Within rev-vdW-DF2, Zr₂Hf₃Ir in R3̄m, rhombohedral (with the lattice vectors of Zr₂Ti₃Ir) is found to have a density of states N(E) averaged over approximately EF ± 0.2 eV of 0.790 states/eV per atom.
Within HSEsol, a film, in (101) orientation, of RhSn₂ (slab thickness of about 11 Å) is found to have a density of states N(E) averaged over approximately EF ± 0.2 eV of 0.449 states/eV per atom.
Sc₆CuGa₂ in P6̄2m, hexagonal was studied in revTPSS (remark: doubtful: the average over energy may be far from the value at the Fermi level itself, and can even change the other way), where its density of states N(E) averaged over approximately EF ± 0.2 eV equals 1.559 states/eV per atom.
Within vdW-DF2, the (100) surface of Nb2PdSi2 in P4/mbm (9.6 Å film) is found to have a density of states N(E) averaged over approximately EF ± 0.2 eV of 0.853 states/eV per atom.